First-principles data

spodumene (LiAlSi2O6), V(Li) | r²SCAN with HSE06 band edges (remark: further charges may be stable) | PL FWHM (300 K, electron capture, initial charge 0) 0.88 eV
hexagonal Na2OsO4 (space group P-62m), holes in the valence band | HSE06 + SOC | S (300 K, doping 1e+18 cm⁻³) 701 uV/K | S (300 K, doping 1e+19 cm⁻³) 503 uV/K | S (300 K, doping 1e+20 cm⁻³) 310 uV/K | S (300 K, doping 1e+21 cm⁻³) 139 uV/K
ThScCBi (space group P4/nmm) | r2SCAN | electronic density of states N(EF) with SO coupling 0.26 per eV per atom
orthorhombic Al4SnS7 (space group Pmn21) | r2SCAN | average self-force constant of Al 209 N/m | average self-force constant of Sn 78 N/m | average self-force constant of S 154 N/m
TeSe2, P(Se) in a sheet, 1 of 24 replaced | HSE06 | ionization energy 5.91 eV
monoclinic Ni7In2GaAs2 (space group C2/m) | r2SCAN | mean Bader basin volume V_Bader of Ni 12.4 Å³ | mean Bader basin volume V_Bader of In 18.9 Å³ | mean Bader basin volume V_Bader of Ga 11.3 Å³ | mean Bader basin volume V_Bader of As 19.0 Å³
hexagonal YMg3Ag2 (space group P6/mmm) | r2SCAN | free-carrier plasma energy without interband screening 4.39 eV | minimum unscreened ħω_p over polarizations 3.73 eV | first (lowest) plasmon energy 2.93 eV | width of the transparency window above the plasmon 0.00 eV | plasmonic quality factor −ε1/ε2 at 633 nm 0.54 | solar absorptance at zero transmittance 31 %
KEuW2O8 (space group C2/c) | r2SCAN | E_form -2.62 eV atom⁻¹